DFT results

- ScHf₄Ti in Amm2, No. 38: AM05 (remark: doubtful: it includes the strain energy of another functional's geometry) ΔH_mix relative to ScTi₅ (P6̄2m) and ScHf₅ (P6̄2m) 15.95 meV/atom